Computed values

La$_{3}$Ga (P6$_{3}$/mmc, #194); r2SCAN meta-GGA; cell volume (8 atoms): 240.2 Å³; volume per atom: 30.03 Å³
vacancy-ordered double perovskite K$_{2}$TiCl$_{6}$ (Fm$\bar{3}$m, #225); r2SCAN+rVV10; unit-cell volume: 908.3 Å³; number of atoms in the cell: 36; volume per atom: 25.23 Å³
ScICl (P$\bar{1}$, #2); rev-vdW-DF2; unit cell volume: 327.0 Å³; number of atoms in the cell: 12
FeNiSn$_{4}$ (P4/mcc, #124); r2SCAN meta-GGA; unit cell volume (Z = 2): 228.0 Å³